First-principles data

Within r2SCAN, La21Mn8Si7C12 (Fm-3m) (remark: metallic, and in good metals electrons carry most of the heat) is found to have a K/μ of 1.63, a speed of longitudinal sound waves of 4.57 km/s, a S-wave velocity V_S of 2.66 km/s, a mean acoustic wave velocity of 2.95 km/s, a T_Debye of 313 K and a minimum lattice thermal conductivity of 0.70 W/m·K.

BaNiIrAs2 (No. 119) was studied in r2SCAN (remark: metallic, and in good metals electrons carry most of the heat), where its K/μ equals 2.20, its speed of longitudinal sound waves equals 3.84 km/s, its S-wave velocity V_S equals 2.04 km/s, its mean acoustic wave velocity equals 2.28 km/s, its T_Debye equals 247 K and its minimum lattice thermal conductivity equals 0.58 W/m·K.

CrFe11Si4 (No. 166) was studied in r2SCAN (remark: metallic, and in good metals electrons carry most of the heat), where its K/μ equals 2.53, its speed of longitudinal sound waves equals 6.26 km/s, its S-wave velocity V_S equals 3.19 km/s, its mean acoustic wave velocity equals 3.57 km/s, its T_Debye equals 476 K and its minimum lattice thermal conductivity equals 1.4 W/m·K.

Within r2SCAN, PtGaSn (No. 216) (remark: metallic, and in good metals electrons carry most of the heat) is found to have a K/μ of 4.18, a speed of longitudinal sound waves of 3.83 km/s, a S-wave velocity V_S of 1.63 km/s, a mean acoustic wave velocity of 1.84 km/s, a T_Debye of 202 K and a minimum lattice thermal conductivity of 0.54 W/m·K.

Within r²SCAN+rVV10, In2S3 (I41md) is found to have a K/μ of 1.82, a speed of longitudinal sound waves of 3.20 km/s, a S-wave velocity V_S of 1.80 km/s, a mean acoustic wave velocity of 2.01 km/s, a T_Debye of 192 K and a minimum lattice thermal conductivity of 0.39 W/m·K.

Within r2SCAN, SrPdCuGa (No. 160) (remark: metallic, and in good metals electrons carry most of the heat) is found to have a K/μ of 2.45, a speed of longitudinal sound waves of 3.90 km/s, a S-wave velocity V_S of 2.00 km/s, a mean acoustic wave velocity of 2.24 km/s, a T_Debye of 240 K and a minimum lattice thermal conductivity of 0.57 W/m·K.

C4H10Cl2FeN2 (C2/c) was studied in r²SCAN+rVV10, where its K/μ equals 1.98, its speed of longitudinal sound waves equals 4.51 km/s, its S-wave velocity V_S equals 2.48 km/s, its mean acoustic wave velocity equals 2.76 km/s, its T_Debye equals 382 K and its minimum lattice thermal conductivity equals 1.1 W/m·K.

Within r2SCAN, Sc12ZnIn3 (No. 123) (remark: metallic, and in good metals electrons carry most of the heat) is found to have a K/μ of 1.57, a speed of longitudinal sound waves of 5.22 km/s, a S-wave velocity V_S of 3.06 km/s, a mean acoustic wave velocity of 3.40 km/s, a T_Debye of 357 K and a minimum lattice thermal conductivity of 0.79 W/m·K.

orthorhombic CrI2 was studied in r²SCAN+U+rVV10, where its K/μ equals 1.74, its speed of longitudinal sound waves equals 2.48 km/s, its S-wave velocity V_S equals 1.41 km/s, its mean acoustic wave velocity equals 1.57 km/s, its T_Debye equals 145 K and its minimum lattice thermal conductivity equals 0.28 W/m·K.

Within r2SCAN, YIr2Ge2 (No. 139) (remark: metallic, and in good metals electrons carry most of the heat) is found to have a K/μ of 1.92, a speed of longitudinal sound waves of 4.90 km/s, a S-wave velocity V_S of 2.72 km/s, a mean acoustic wave velocity of 3.03 km/s, a T_Debye of 347 K and a minimum lattice thermal conductivity of 0.85 W/m·K.

Within r2SCAN, TiVMoAl (No. 216) (remark: metallic, and in good metals electrons carry most of the heat) is found to have a K/μ of 2.19, a speed of longitudinal sound waves of 6.43 km/s, a S-wave velocity V_S of 3.42 km/s, a mean acoustic wave velocity of 3.82 km/s, a T_Debye of 460 K and a minimum lattice thermal conductivity of 1.2 W/m·K.

Within r²SCAN+rVV10, SrPo (No. 225) is found to have a K/μ of 1.59, a speed of longitudinal sound waves of 3.11 km/s, a S-wave velocity V_S of 1.82 km/s, a mean acoustic wave velocity of 2.02 km/s, a T_Debye of 176 K and a minimum lattice thermal conductivity of 0.32 W/m·K.

Within r2SCAN, LaHf2F11 (No. 72) is found to have a K/μ of 1.92, a speed of longitudinal sound waves of 5.25 km/s, a S-wave velocity V_S of 2.91 km/s, a mean acoustic wave velocity of 3.24 km/s, a T_Debye of 386 K and a minimum lattice thermal conductivity of 0.99 W/m·K.

FeCo2Al3 (No. 123) was studied in r2SCAN (remark: metallic, and in good metals electrons carry most of the heat), where its K/μ equals 1.38, its speed of longitudinal sound waves equals 7.23 km/s, its S-wave velocity V_S equals 4.39 km/s, its mean acoustic wave velocity equals 4.85 km/s, its T_Debye equals 635 K and its minimum lattice thermal conductivity equals 1.7 W/m·K.

TiTaPt2 (No. 65) was studied in r2SCAN (remark: metallic, and in good metals electrons carry most of the heat), where its K/μ equals 2.08, its speed of longitudinal sound waves equals 4.88 km/s, its S-wave velocity V_S equals 2.64 km/s, its mean acoustic wave velocity equals 2.95 km/s, its T_Debye equals 350 K and its minimum lattice thermal conductivity equals 0.90 W/m·K.

NbRh5 (No. 65) was studied in r2SCAN (remark: metallic, and in good metals electrons carry most of the heat), where its K/μ equals 1.83, its speed of longitudinal sound waves equals 6.29 km/s, its S-wave velocity V_S equals 3.54 km/s, its mean acoustic wave velocity equals 3.93 km/s, its T_Debye equals 483 K and its minimum lattice thermal conductivity equals 1.3 W/m·K.

Within r2SCAN, Ca2Ru7O18 (P-1) is found to have a K/μ of 2.20, a speed of longitudinal sound waves of 5.93 km/s, a S-wave velocity V_S of 3.16 km/s, a mean acoustic wave velocity of 3.53 km/s, a T_Debye of 465 K and a minimum lattice thermal conductivity of 1.3 W/m·K.

Ba2ZnGa3Sn4 (No. 115) was studied in r2SCAN (remark: metallic, and in good metals electrons carry most of the heat), where its K/μ equals 2.04, its speed of longitudinal sound waves equals 3.53 km/s, its S-wave velocity V_S equals 1.92 km/s, its mean acoustic wave velocity equals 2.14 km/s, its T_Debye equals 213 K and its minimum lattice thermal conductivity equals 0.46 W/m·K.

Within r²SCAN+U, NaSr2CrF8 (No. 14) is found to have a K/μ of 2.02, a speed of longitudinal sound waves of 4.75 km/s, a S-wave velocity V_S of 2.59 km/s, a mean acoustic wave velocity of 2.89 km/s, a T_Debye of 359 K and a minimum lattice thermal conductivity of 0.96 W/m·K.

Sc4GaAsTe2 (P2/m) was studied in r2SCAN (remark: metallic, and in good metals electrons carry most of the heat), where its K/μ equals 1.71, its speed of longitudinal sound waves equals 4.96 km/s, its S-wave velocity V_S equals 2.84 km/s, its mean acoustic wave velocity equals 3.16 km/s, its T_Debye equals 329 K and its minimum lattice thermal conductivity equals 0.73 W/m·K.

La2Rh4AlGe3 (P-4m2) was studied in r2SCAN (remark: metallic, and in good metals electrons carry most of the heat), where its K/μ equals 3.69, its speed of longitudinal sound waves equals 4.72 km/s, its S-wave velocity V_S equals 2.11 km/s, its mean acoustic wave velocity equals 2.38 km/s, its T_Debye equals 267 K and its minimum lattice thermal conductivity equals 0.71 W/m·K.

CrFeRh2 (No. 47) was studied in r2SCAN (remark: metallic, and in good metals electrons carry most of the heat), where its K/μ equals 1.76, its speed of longitudinal sound waves equals 6.05 km/s, its S-wave velocity V_S equals 3.44 km/s, its mean acoustic wave velocity equals 3.82 km/s, its T_Debye equals 481 K and its minimum lattice thermal conductivity equals 1.3 W/m·K.

Y2Rh2Au (P4/mbm) was studied in r2SCAN (remark: metallic, and in good metals electrons carry most of the heat), where its K/μ equals 3.69, its speed of longitudinal sound waves equals 4.08 km/s, its S-wave velocity V_S equals 1.82 km/s, its mean acoustic wave velocity equals 2.05 km/s, its T_Debye equals 225 K and its minimum lattice thermal conductivity equals 0.58 W/m·K.

YRhPtSi2 (No. 129) was studied in r2SCAN (remark: metallic, and in good metals electrons carry most of the heat), where its K/μ equals 2.28, its speed of longitudinal sound waves equals 5.55 km/s, its S-wave velocity V_S equals 2.92 km/s, its mean acoustic wave velocity equals 3.27 km/s, its T_Debye equals 380 K and its minimum lattice thermal conductivity equals 0.97 W/m·K.